Calculated properties

| formula | symmetry | system | theory | remark | result |
|---|---|---|---|---|---|
| Ba<sub>2</sub>TbNbO<sub>6</sub> | I4/m | - | r2SCAN0 | of the electrons alone, at long wavelengths | index of refraction (n) 2.01; birefringence δ 0.0105 |
| Sn<sub>2</sub>CAs<sub>4</sub> | Aea2 | - | PBEsol | - | K<sub>0</sub> 22 GPa |
| V<sub>12</sub>PbAs<sub>3</sub> | Fm-3 | constrained to the V<sub>12</sub>GeAs<sub>3</sub> lattice | PBEsol+DMFT | - | maximum long-time d-shell magnetic moment in the paramagnetic phase 0.155 μB; instantaneous d-shell moment (maximum over sites) 1.862 μB; m*/m<sub>band</sub> 1.275 |
| SbPbF<sub>7</sub> | P-1 | In-on-Pb substitution, 1/4 substitution | DD-r2SCANH | doubtful | computed widest DOS gap near the Fermi level E<sub>F</sub> 4.089 eV |
| La<sub>3</sub>CTe<sub>2</sub> | C2/c | - | r2SCAN+rVV10 | - | computed band gap E<sub>g</sub> 0.00 eV |
| NiSbO<sub>2</sub> | R-3m | - | r2SCAN+U | - | absolute value of the spin moment μ<sub>S</sub> at the Ni site (SOC included) 1.67 μB |
| Nb<sub>5</sub>Pd<sub>4</sub>As<sub>4</sub> | I4/m | - | PBEsol | - | electron-phonon coupling parameter λ<sub>ep</sub> 0.51; share of the total EPC constant due to the three lowest-frequency phonon branches 17 %; SC transition temperature (Tc) 1.2 K; anisotropic T<sub>c</sub> 1.5 K; McMillan T<sub>c</sub> 1.3 K; Tc (Allen-Dynes) 1.4 K |
| Sc<sub>5</sub>Bi<sub>2</sub>Sb<sub>2</sub> | Cmce | - | r²SCAN | - | magnetic moment per atom 0.31 μB per atom |
| ZrS2 | P21/m | - | r²SCAN | - | average Bader volume per Zr atom 12.7 Å^3; average Bader volume per S atom 24.5 Å^3 |
| Fm-3m potassium fluoride (100)/F-43m gallium nitride (110) | - | - | r2SCAN+rVV10 | - | W<sub>sep</sub> 0.533 J/m2; d<sub>min</sub> (film–substrate) 1.91 Å; interface dipole barrier -2.68 eV |
| ErHCl | - | 2D sheet, parallel-stacked bilayer, Cl on top of Cl | r2SCAN+D3(BJ) | - | average DOS within approximately ±0.2 eV of the Fermi level 2.080 states/eV per atom; spin polarisation near the Fermi level -97.16 %; maximum local spin moment 2.789 μB; bilayer binding energy 0.161 J/m2 |
| a-Tm<sub>2</sub>O<sub>3</sub> gate dielectric on silicon | - | - | r²SCAN | a learned potential made the glass; this method failed its lab check | volumetric mass density of the gate dielectric 8.942 g/cm³; high-frequency dielectric constant of the insulator 3.737 |
| Ti<sub>4</sub>TaIn<sub>3</sub> | I4/mmm | - | r²SCAN | - | elastic stiffness constant C<sub>11</sub> 213 GPa; elastic stiffness constant C<sub>12</sub> 37.5 GPa; elastic stiffness constant C<sub>13</sub> 109 GPa; elastic stiffness constant C<sub>33</sub> 139 GPa; elastic stiffness constant C<sub>44</sub> 93.0 GPa; elastic stiffness constant C<sub>66</sub> 30.7 GPa |
| Zr<sub>3</sub>RhIrIn<sub>3</sub> | P-6 | - | r²SCAN | - | reflectance at 450 nm 51 %; reflectance at 550 nm 57 %; reflectance at 633 nm 57 %; reflectance at 650 nm 58 % |
| Nd<sub>4</sub>Cu(TeO<sub>3</sub>)<sub>5</sub>Cl<sub>3</sub> | C2 | - | r²SCAN | - | m<sub>e</sub>*[010] 1.2 m0; electron effective mass m<sub>e</sub>* at 5° from c 8.3 m0; m<sub>n</sub>* at 5° to the bc-plane normal 25 m0 |
| TaRuP | F-43m | - | PET-OMat-S (machine-learned potential) | - | lowest zone-centre optic mode frequency (negative when imaginary) 210.8 cm-1; mean phonon thermal conductivity κ<sub>ph</sub> at a temperature of 300 K 29.44 W/mK; mean κ<sub>lat</sub> of the monoisotopic crystal at T = 300 K 30.05 W/mK |